Simulation summary

At the PET-MAD-S 1.6 (machine-learned potential) level, Ti$_4$C$_3$As in C2/m shows a cell volume of 188.2 Å³, a number of formula units Z of 2 and a volume per atom of 11.76 Å³.

At the HSE06+D3 level, As4S3 in Pnma shows a cell volume of 670.9 Å³, a number of formula units Z of 4 and a volume per atom of 23.96 Å³.

At the r2SCAN level, Mo$_4$GaCP$_2$ in P-3m1 shows a cell volume of 112.4 Å³ and a number of atoms in the cell of 8.

According to PET-MAD-S 1.6 (machine-learned potential), InAl$_3$P$_2$As$_2$ in P3m1 has a cell volume of 183.9 Å³ and a number of formula units Z of 1.

According to bond-order (force field), CdZnTe$_2$ in R3m has a cell volume (hexagonal axes) of 368.1 Å³, a number of atoms in the cell of 12 and a volume per atom of 30.67 Å³.

At the HSE06 level, KVCl6 in F-43m shows a cell volume of 964.8 Å³ and a number of atoms in the cell of 32.

According to r²SCAN+U, sarcopside-type Ni3(PO4)2 in P21/c has a cell volume (Z = 2) of 277.7 Å³ and a volume per atom of 10.68 Å³.

According to r2SCAN, Hg$_3$Ge$_3$Si$_5$O$_{17}$ in P1 has a cell volume (Z = 1) of 457.2 Å³.

At the PBEsol level, Cs$_2$HgSnSe$_4$ in I-4 shows a cell volume (16 atoms) of 563.9 Å³.

At the r²SCAN+rVV10 level, KTlAgBr$_6$ in C2 shows a cell volume of 598.9 Å³ and a number of formula units Z of 2.

According to PBEsol, Ta$_3$MoN$_2$ in P3m1 has a cell volume of 77.57 Å³ and a number of formula units Z of 1.

At the PBE level, zinc blende InP shows a cell volume of 213.2 Å³ and a number of atoms in the cell of 8.